Crystal & Symmetry & System & Method & Remark & Result \\
\hline
Eu2Si2O7 & Pnma & - & r2SCAN shifted to the HSE06 gap & - & refractive index at 589 nm (along a) 1.80; refractive index at 589 nm (along b) 1.81; refractive index at 589 nm (along c) 1.78 \\
Mg₂Sn₂As₃P & C2, no. 5 & - & r2SCAN and r2SCAN+rVV10 & signs depend on the cell's orientation & ions' part of the Pockels coefficient (r61) 0.74 pm/V; ions' part of the Pockels coefficient (r43) -0.56 pm/V; ions' part of the Pockels coefficient (r12) 0.72 pm/V; ions' part of the Pockels coefficient (r32) -0.57 pm/V; ions' part of the Pockels coefficient (r41) -0.44 pm/V; ions' part of the Pockels coefficient (r63) -0.32 pm/V \\
topaz-type Al₂GeO₄F₂ & - & vacancy on the oxygen sublattice, 4c site at fractional coordinates (0.03, 0.25, 0.28), growth optimized for forming this defect & r2SCAN with HSE06 band edges & further charges may be stable & formation energy with Fermi level in mid gap 1.66 eV \\
Ti12PdZn3 & P4/mmm & - & r2SCAN & - & electrons per atom (filled shells, Ti 3d) 3.0; band centre from the Fermi level (filled shells, Ti 3d) -1.17 eV; electrons per atom (filled shells, Pd 4d) 9.2; band centre from the Fermi level (filled shells, Pd 4d) -3.66 eV; electrons per atom (filled shells, Zn 3d) 9.9; band centre from the Fermi level (filled shells, Zn 3d) -6.94 eV \\
AgCd₂BO₄ & I4̄2m, no. 121 & wavelength: 355, thickness: 2000, diameter: 50, bias: 3, gap: HSE06, bands: semilocal, electron mobility: 174 & a device simulation on DFT inputs & with an input set by hand & mobility of electrons in the photodiode 174.0 cm²/(V s) \\
CrN(100) [Fm3̄m]/Ga₂AsP(100) [P4̄m2] [zincblende (110)] junction & - & - & r2SCAN+rVV10 with HSE06 band edges & - & valence offset (film less substrate) -0.40 eV; conduction offset (film less substrate) -0.54 eV \\
NaZnSnBi & P2₁2₁2₁, no. 19 & - & HSE06 & - & calculated least direct gap 0.51 eV \\
monoclinic HfO₂ & P2₁/c, no. 14 & copper in an interstitial position next to magnesium on the hafnium site & HSE06 & - & binding energy (positive if they attract) (Mg_Hf(0) + Cu_i(+2) → Mg_Hf–Cu_i(+2)) 0.68 eV; binding energy (positive if they attract) (Mg_Hf(-1) + Cu_i(+2) → Mg_Hf–Cu_i(+1)) 2.06 eV; binding energy (positive if they attract) (Mg_Hf(-2) + Cu_i(+2) → Mg_Hf–Cu_i(0)) 1.95 eV; binding energy (positive if they attract) (Mg_Hf(-2) + Cu_i(+1) → Mg_Hf–Cu_i(-1)) 1.22 eV; binding energy (positive if they attract) (Mg_Hf(-2) + Cu_i(-1) → Mg_Hf–Cu_i(-3)) 0.25 eV \\
In2Ga5P6Sb & R3m & +1.5% biaxial strain in the (0001) plane & GW (G₀W₀@r2SCAN) & - & calculated band gap 0.86 eV \\
KVOF₃ & Pnma, no. 62 & 300 K & r2SCAN+U & - & lattice thermal conductivity 1.3 W/(m K); isotopically pure lattice thermal conductivity 1.3 W/(m K); lattice thermal conductivity in 100 nm grains 1.2 W/(m K); lattice thermal diffusivity 0.55 mm²/s; isochoric heat capacity 2.31 MJ/(m³ K); heat capacity weighted anharmonic linewidth percent of frequency 4.9 \\
cadmoselite (CdSe) & - & lithium on the cadmium site & DD-RSH-CAM & further charges may be stable & transition level above valence band (+1/-1) 0.43 eV; transition level below conduction band (+1/-1) 1.68 eV \\
CsNp2O7 & P2/m & - & r2SCAN & - & net magnetic moment 0.00 μB per atom \\